compound & space group & method & result \\
\hline
Cu₃Pd₄As₂ & P3̄m1 & r2SCAN meta-GGA & Bader partial charge averaged over Pd sites -0.20 e; Bader partial charge averaged over Cu sites 0.22 e; Bader partial charge averaged over As sites 0.06 e \\
AlNi₂Ti₂ & P4/mbm & r2SCAN meta-GGA & shear elastic modulus 76.3 GPa; Young's modulus of elasticity 198 GPa; Poisson's coefficient ν 0.30; ρ 5.79 g/cc; bulk modulus 163 GPa; universal anisotropy 0.09 \\
CaPtZn & Cmcm & r2SCAN meta-GGA & minimum platinum–zinc bond distance d_min 2.61 Å; minimum calcium–platinum bond distance d_min 2.96 Å \\
CaNaK₂I₅ & Cmc2₁ & r²SCAN+rVV10 & EFG tensor eigenvalue V_zz for Na -0.90 ×10²¹ V/m²; η_Q(Na) 0.77; Na quadrupolar coupling constant C_Q (absolute value) 2.27 MHz; highest zero-field quadrupole resonance frequency of the Na nuclei 1.24 MHz; EFG tensor eigenvalue V_zz for Ca -0.89 ×10²¹ V/m²; η_Q(Ca) 0.79 \\